Computed values

According to r2SCAN+rVV10, VHSe in No. 11 has a permittivity at 633 nm (ε1) of 10 and a permittivity at 633 nm (ε2) of 7.3.
According to r2SCAN, Al9Ga2La3 in No. 71 has a volume of 21.0 Å³ per atom.
At the r2SCAN level, stannite-type ZnCu2SiSe4 shows a largest Pockels coefficient of 2.19 pm/V, a largest n3r of 53.3 pm/V and a largest n3r over the permittivity along the field of 4.98 pm/V.
According to r2SCAN+rVV10 shifted to the HSE06 gap, PaBi2Na2Se6 in No. 12 has a refractive index at 589 nm (perpendicular to the ab plane) of 2.60, a refractive index at 589 nm (along b) of 2.95 and a refractive index at 589 nm (along a) of 2.97.